Simulation summary

Calculations on YGa2N3 [C2/c] with PBEsol yield a unit cell volume of 270.2 Å³ and a number of atoms in the cell of 24.